HSEsol predicts that ordered Sr$_{0.5}$Ca$_{0.5}$O$_{2}$ (P2/c, #13) has a unit cell volume of 161.2 Å³, a number of atoms in the cell of 12 and a volume per atom of 13.43 Å³.
MACE-MPA-0 (machine-learned potential) predicts that SiO$_{2}$ (P2$_{1}$2$_{1}$2$_{1}$, #19) has a cell volume V of 372.2 Å³, a number of formula units Z of 8 and a volume per atom of 15.51 Å³.
r²SCAN predicts that LaYZn₄Ga₄ (Cmmm) has a conventional cell volume of 374.4 Å³ and a number of atoms in the cell of 20.
r2SCAN+D3(BJ)-ATM predicts that Ti$_{5}$Ir (P4/mmm, #123) has a unit-cell volume (Z = 1) of 97.01 Å³.
r²SCAN predicts that MgZrN$_{2}$ (Pnma, #62) has a unit-cell volume of 212.5 Å³ and a number of atoms in the cell of 16.
PET-OMat-S (machine-learned potential) predicts that Fe$_{4}$Ni (Fmmm, #69) has a unit cell volume (20 atoms) of 228.3 Å³.
LDA gives TaV$_{2}$ Laves phase (Fd$\bar{3}$m, #227) a cell volume V of 340.2 Å³ and a number of formula units Z of 8.
r²SCAN predicts that Nb$_{4}$B (P4/nbm, #125) has a volume of the unit cell of 163.1 Å³ and a number of formula units Z of 2.
r²SCAN gives cryolite (Na$_{3}$AlF$_{6}$) a volume of the unit cell of 230.6 Å³ and a number of formula units Z of 2.
r²SCAN gives Hf$_{2}$FeNi$_{6}$ (C2/m, #12) a unit cell volume (18 atoms) of 227.8 Å³ and a volume per atom of 12.66 Å³.
r²SCAN gives BaAg$_{4}$Ge (Cmcm, #63) a volume of the unit cell (24 atoms) of 572.4 Å³ and a volume per atom of 23.85 Å³.
GGA-PBEsol gives PbMg$_{4}$SeTe$_{4}$ (R3m, #160) a unit cell volume (hexagonal axes) of 1017 Å³ and a number of formula units Z of 3.